crystal; space group; functional; result
CuGaAl; F-43m, no. 216; SevenNet-0 (machine-learned potential); "cell volume V 192.2 Å³; number of formula units Z 4"
TaIr; Pmma, no. 51; SevenNet-0 (machine-learned potential); unit cell volume (12 atoms) 194.3 Å³
BaCa2Sb2; P-3m1, no. 164; PBEsol; "unit cell volume 188.0 Å³; number of formula units Z 1; volume per atom 37.61 Å³"
InB2As3; P6_3mc, no. 186; PBEsol; "volume of the conventional unit cell 211.6 Å³; number of formula units Z 2"
Li4AgFeO4; Aea2; PBE+U; "cell volume 443.2 Å³; number of formula units Z 4"
La3Ag3Ga6AlIn2; F222, no. 22; r2SCAN; unit cell volume (60 atoms) 1283 Å³
MgZnCd2F8; Immm, no. 71; PBEsol; "unit cell volume 318.6 Å³; number of formula units Z 2"
Na2Tb2ZrSe6; C2/m, no. 12; r2SCAN+rVV10; "volume of the conventional unit cell 579.3 Å³; number of formula units Z 2"
ZrNbIr2; Amm2, no. 38; r2SCAN; unit cell volume (Z = 2) 138.7 Å³
Al3AgSn; Cm; PBEsol; unit cell volume (Z = 2) 185.7 Å³
Al4TeSe2S; P3m1, no. 156; PET-MAD-S 1.6+D3(BJ) (machine-learned potential); "unit cell volume 205.5 Å³; number of formula units Z 1; volume per atom 25.69 Å³"
Hf5Au; C2/m, no. 12; r2SCAN; unit-cell volume (12 atoms) 255.0 Å³